Computed values

silver copper sulfide (space group #63)
functional: N12
cell volume: 215.4 Å³
number of atoms in the cell: 12

NaKTe (space group #62)
functional: DFT-PBE
cell volume: 417.7 Å³
number of formula units Z: 4

TiCu3LiS4 (space group #215)
functional: DFT (r2SCAN)
cell volume (9 atoms): 163.9 Å³

Sn3GeO8 (space group #71)
functional: optB88-vdW
cell volume: 282.6 Å³
number of formula units Z: 2

Sn7Fe2La3 (space group #65)
functional: SevenNet-l3i5 (machine-learned potential)
cell volume (24 atoms): 614.1 Å³
volume per atom: 25.59 Å³

Bi3Mg4K (space group #123)
functional: PET-MAD-S 1.6+D3(BJ) (machine-learned potential)
cell volume: 250.3 Å³
number of atoms in the cell: 8
volume per atom: 31.29 Å³

La6In2C (space group Fm-3m)
functional: DFT (r2SCAN)
cell volume (36 atoms): 1103 Å³
volume per atom: 30.63 Å³

SnIn5Cu2Ni (space group #156)
functional: DFT (r2SCAN)
cell volume: 183.4 Å³
number of atoms in the cell: 9
volume per atom: 20.38 Å³

Bi2PtCa3 (space group #62)
functional: r²SCAN+rVV10
cell volume: 686.6 Å³
number of atoms in the cell: 24

Ru2CoSc3 (space group #65)
functional: DFT (r2SCAN)
cell volume (12 atoms): 193.1 Å³

SnPbSeTe (space group #123)
functional: SevenNet-l3i5 (machine-learned potential)
cell volume (4 atoms): 127.0 Å³

Sn2SrBaO4 (space group #25)
functional: r²SCAN+D3(BJ)
cell volume: 177.7 Å³
number of formula units Z: 1

Bi3Ca7O2 (space group #139)
functional: DFT (r2SCAN)
cell volume (Z = 2): 604.5 Å³
volume per atom: 25.19 Å³

YSiBO5 (space group P-1)
functional: DFT (r2SCAN)
cell volume (16 atoms): 144.3 Å³

Y4N2Br3Cl3 (space group #8)
functional: DFT-PBEsol
cell volume: 579.3 Å³
number of formula units Z: 2

CuNiCoGe (space group #216)
functional: DFT (r2SCAN)
cell volume: 183.2 Å³
number of atoms in the cell: 16
volume per atom: 11.45 Å³

GaYP2 (space group #115)
functional: DFT-PBE
cell volume: 103.9 Å³
number of formula units Z: 1

Ni6LiO7 (space group #148)
functional: r²SCAN+U
cell volume (hexagonal axes): 375.9 Å³
number of formula units Z: 3

VLuO3 (space group #62)
functional: r²SCAN+U
cell volume: 219.0 Å³
number of formula units Z: 4

TiHfSe3Te (space group #6)
functional: rVV10
cell volume: 154.6 Å³
number of atoms in the cell: 6

Co5NiS8 (space group F-43m)
functional: MACE-MPA-0 (machine-learned potential)
cell volume: 809.5 Å³
number of formula units Z: 4
volume per atom: 14.46 Å³

platinum monogermanide (space group #198)
functional: DFT-PBEsol
cell volume: 131.5 Å³
number of formula units Z: 4

Ta2Hf2Se2Te5S (space group #8)
functional: rVV10
remark: doubtful: the cells may differ in a second way, such as a distortion that only some of them made, so their differences needn't come from the stated change
cell volume (24 atoms): 658.5 Å³
volume per atom: 27.44 Å³

Pt2FeMg3 (space group #227)
functional: DFT-PBE
cell volume: 1658 Å³
number of atoms in the cell: 96

SnPbTlBr6 (space group #163)
functional: r²SCAN+rVV10
cell volume (Z = 2): 658.3 Å³

SnNiFe2 (space group #216)
functional: PET-OMat-S (machine-learned potential)
cell volume (Z = 4): 217.9 Å³

Ga4InSb5 (space group #119)
functional: DFT (r2SCAN)
cell volume: 601.2 Å³
number of formula units Z: 2

AmPuBa2O6 (space group #225)
functional: DFT (r2SCAN)
cell volume (40 atoms): 678.4 Å³
volume per atom: 16.96 Å³

AlIn2N2P (space group P3m1)
functional: DFT-PBEsol
cell volume (Z = 1): 98.72 Å³

YAl (space group Pm-3m)
functional: DFT (r2SCAN)
cell volume (2 atoms): 46.72 Å³
volume per atom: 23.36 Å³

Cr3NiB6 (space group Amm2)
functional: DFT (r2SCAN)
cell volume (Z = 2): 159.0 Å³

Ce2Cs2TeS3 (space group #156)
functional: r²SCAN+rVV10
cell volume: 269.8 Å³
number of atoms in the cell: 8